DFT results

compound; space group; system; functional; remark; result
triclinic CaAgW2O8; P-1; -; r2SCAN; -; "EFG tensor eigenvalue Vzz for Ag 3.54 ×10²¹ V/m²; ηQ(Ag) 0.45; EFG tensor eigenvalue Vzz for Ca 4.93 ×10²¹ V/m²; ηQ(Ca) 0.23; Ca NQCC (absolute value) 4.87 MHz; highest ν_NQR(Ca) 1.04 MHz"
hexagonal Hf3CoAl3Ge2; P-62m; -; r2SCAN; -; "interband imaginary permittivity ε″ at 3 eV 19; interband imaginary permittivity ε″ at 5 eV 13"
monoclinic Ba2SrY2Cu2PtO10; C2/m; T = 600 K; r2SCAN; -; "κL along a 2.1 W/m·K; phonon thermal conductivity along b 2.4 W/m·K; κ_lat (c axis) 2.0 W/m·K"
trigonal Ba3PbFe2O9; P-3m1; -; r²SCAN+U; -; magnetic moment at the Fe site 3.57 μB
orthorhombic SrO3; Aea2; holes in the valence band; HSE06 + SOC; -; "S at carrier concentration 1e+18 cm⁻³ and T = 900 K 737 uV/K; S at carrier concentration 1e+19 cm⁻³ and T = 900 K 539 uV/K; S at carrier concentration 1e+20 cm⁻³ and T = 900 K 342 uV/K; S at carrier concentration 1e+21 cm⁻³ and T = 900 K 160 uV/K"
orthorhombic Zr2CuGe4; Cmcm; (111) slab; r2SCAN; -; WF 4.23 eV
tetragonal LaHfRh; P4/nmm; -; r2SCAN; -; "interband imaginary permittivity ε″ at 3 eV 15; interband imaginary permittivity ε″ at 5 eV 9.6"
trigonal MgAg2In2; P-3m1; -; r2SCAN; -; "EFG tensor eigenvalue Vzz for Mg 2.26 ×10²¹ V/m²; ηQ(Mg) 0.00; Mg NQCC (absolute value) 10.9 MHz; highest ν_NQR(Mg) 3.26 MHz; EFG tensor eigenvalue Vzz for Ag -1.65 ×10²¹ V/m²; ηQ(Ag) 0.00"
Cs8Zn3BeTi4O16; P1; -; r2SCAN; -; net magnetic moment μ 0.00 μ_B/atom
trigonal CeAl2Ge2; P-3m1; -; r2SCAN; -; largest on-site spin moment (sphere-integrated) 1.01 μB
monoclinic Li6NiCo(CO3)2(PO4)2; Pm; -; r²SCAN+U; -; "EFG tensor eigenvalue Vzz for Ni -4.59 ×10²¹ V/m²; ηQ(Ni) 0.78; Ni NQCC (absolute value) 18.0 MHz; highest ν_NQR(Ni) 9.86 MHz; EFG tensor eigenvalue Vzz for Co -9.52 ×10²¹ V/m²; ηQ(Co) 0.52"
NiSi2P3; Imm2; (010) surface, ending in SiP over NiP; r2SCAN; -; "change in distance of the outermost P atoms from the slab midplane on relaxation 0.46 Å; change in distance of the outermost Si atoms from the slab midplane on relaxation -0.59 Å"
hexagonal KAgSe; P63/mmc; -; HSE06; -; calculated minimum vertical band gap 1.035 eV
monoclinic Ba2Pt2In; C2/c; -; r2SCAN; -; "Re(ε) at 633 nm -3.3; absorptive part ε2 of the complex permittivity for 633 nm light 17"
monoclinic Rb2Cr2GeSe6; C2/m; -; r²SCAN+rVV10; -; formation energy -0.90 eV/atom
Sr(NO3)2; Pa-3; Na on Sr's site, in equilibrium with the phases into which the crystal would decompose; r²SCAN with HSE06 band edges; further charges may be stable; "energy of formation for net charge 0 with the electron chemical potential at the VBM 2.50 eV; energy of formation for net charge -1 with the electron chemical potential at the VBM 4.74 eV"
tetragonal ScSnTaO6; P42nm; -; r²SCAN shifted to the HSE06 gap; -; "RI at 589 nm (polarization ⊥ c) 2.05; refractive index along the c axis at 589 nm 2.16"
K2Tl3InBr6; C2/m; -; r2SCAN; -; band gap Eg neglecting spin-orbit coupling (r2SCAN) 2.44 eV
orthorhombic Ti6C4Sb; Cmcm; -; r2SCAN; -; "interband imaginary permittivity ε″ at 3 eV 15; interband imaginary permittivity ε″ at 5 eV 10"
triclinic InPSeS3; P1; -; r²SCAN and r²SCAN+rVV10; -; static dielectric constant ε0 9.0
cubic CaLaAgGe; F-43m; -; r2SCAN; -; "⟨q_Bader⟩(Ca) 1.35 e; ⟨q_Bader⟩(La) 1.39 e; ⟨q_Bader⟩(Ag) -1.05 e; ⟨q_Bader⟩(Ge) -1.69 e"
monoclinic VCrCo2Si2; P21/m; double counting: fixed, bands: r2scan, kelvin: 600; r²SCAN+DMFT at 600 K with a fixed double counting, paramagnetic; -; "charge gap of the paramagnetic DMFT solution 0.0 eV; max. long-lived local moment mz (DMFT, PM phase) 1.07 μB"
orthorhombic Ti4AlC2; Cmcm; -; r2SCAN; -; "shear modulus 116 GPa; Young's modulus (Y) 283 GPa; ν 0.22; mass density 4.36 g cm⁻³; hydrostatic bulk modulus 169 GPa; universal anisotropy 0.33"
trigonal InAl2As3; P3m1; -; r²SCANh; without LO-TO splitting; highest optical phonon frequency at Γ 378 cm^-1